DFT results

When Tb3Pd3Ga8 [No. 71] is calculated with DFT (r2SCAN), the elastic shear modulus is 59 GPa and the tensile modulus is 149 GPa.

We ran DFT (r2SCAN) on Ti3Nb2B6 [No. 65] and found that its elastic shear modulus is 212 GPa, its tensile modulus is 495 GPa, its lateral contraction ratio ν is 0.17, its density is 5.76 g/cm3, its bulk modulus (K) is 248 GPa and its universal anisotropy index A^U is 0.11.

We ran DFT (r2SCAN) on ScPt2Si [Cmcm] and found that its elastic shear modulus is 78.0 GPa, its tensile modulus is 206 GPa, its lateral contraction ratio ν is 0.32, its density is 12.1 g/cm3, its bulk modulus (K) is 187 GPa and its universal anisotropy index A^U is 0.92.

We ran DFT (r2SCAN) on Pm2O3 [Ia-3] and found that its elastic shear modulus is 55.0 GPa, its tensile modulus is 146 GPa, its lateral contraction ratio ν is 0.32, its density is 6.68 g/cm3, its bulk modulus (K) is 137 GPa and its universal anisotropy index A^U is 0.15. When it is measured, the density is 6.765 g/cm³ (cubic).